First-principles data

## Ga5N4As (space group I-4m2)
HSE06 results
conventional cell volume: 264.5 Å³
number of formula units Z: 2